Simulation summary

## tetragonal CaNb$_2$Al$_4$ (I4/mmm)
r²SCAN results
states at the Fermi level: 0.77 per eV per atom

## Sc2Hf5Zr4 (C2/m)
r²SCAN results
states at the Fermi level: 1.48 per eV per atom

## orthorhombic CaCuZn$_4$ (Pmma)
r²SCAN results
states at the Fermi level: 0.39 per eV per atom

## monoclinic Pd$_2$Cu$_6$Ge (C2/m)
r²SCAN results
states at the Fermi level: 0.30 per eV per atom

## orthorhombic Mn$_3$CoRu$_2$As$_3$ (Amm2)
r²SCAN results
states at the Fermi level: 0.38 per eV per atom

## orthorhombic W$_2$RhPt$_5$ (Amm2)
r²SCAN results
states at the Fermi level: 0.34 per eV per atom

## Ti2Co2PdAl5 (P4/mbm)
r²SCAN results
states at the Fermi level: 0.32 per eV per atom

## tetragonal FeVSe$_2$ (P$\bar{4}$m2)
r2SCAN+rVV10 results
states at the Fermi level: 0.41 per eV per atom

## orthorhombic EuCoAs$_2$ (Cmcm)
r²SCAN results
states at the Fermi level: 0.67 per eV per atom

## tetragonal MgFeIr$_6$ (P4/mmm)
r²SCAN results
states at the Fermi level: 0.83 per eV per atom

## trigonal BaSrPt$_2$Ga$_2$ (P$\bar{3}$m1)
r²SCAN results
states at the Fermi level: 0.54 per eV per atom

## Ti4RuZn3 (P4/mmm)
r²SCAN results
states at the Fermi level: 0.33 per eV per atom